First-principles data

Task: estimate the r2SCAN, Reuss's bound at 300 K result for Mg₄B₆O₁₃ in I-43m, no. 217.
Answer: Reuss bulk modulus at 300 K by r2SCAN 176.2 GPa

Task: estimate the r2SCAN, Reuss's bound at 300 K result for corundum-type Mg₄Ta₂O₉.
Answer: Reuss bulk modulus at 300 K by r2SCAN 155.4 GPa